trigonal In₂GaTe₃ (P3̄m1) by r²SCAN → room-temperature resistivity 35.4 uOhm cm
orthorhombic La₄Pt₂Cu₅Ag (Fmm2) by PET-OMat-S (machine-learned potential) → Debye characteristic temperature from elastic data 165.1 K